When ferrous pyrophosphate (space group P2₁/c, No. 14) is calculated with r2SCAN+U, the cell volume is 244.0 Å³, the number of atoms in the cell is 22 and the volume per atom is 11.09 Å³.
When Y₃Cu₄Al₂ (space group C2/m, No. 12) is calculated with r2SCAN, the cell volume is 342.6 Å³, the number of formula units Z is 2 and the volume per atom is 19.03 Å³.